Computed values

DFT-HSE06 predicts that Mo2InGaO8 (Imm2) (at 7.5 GPa) has a magnetic moment per atom of 0.17 Bohr magnetons per atom.
DFT-r2SCAN predicts that Co5GaAl2B2 (P4/mbm, tetragonal) has a magnetic moment per atom of 0.00 Bohr magnetons per atom.
DFT-PBEsol predicts that Nb2CoPd3 (C2, monoclinic) has a density of 10.68 g cm⁻³, an average nearest-neighbor distance of 2.697 Å, a lattice constant a of 4.715 Å, a lattice parameter b of 8.305 Å, a c lattice constant of 4.705 Å and an interaxial angle β in the conventional cell of 107.7 deg.
r²SCAN+rVV10 gives LiCmPo2 (R-3m, rhombohedral) an energy above hull (E_hull) of 0.0 meV per atom, a cohesion energy of 3.82 eV/atom, a density of 8.85 g cm⁻³, a total magnetic moment of 0.00 μB per formula unit and a formation energy E_f calculated with spin–orbit coupling (SOC) of -1.049 eV/atom.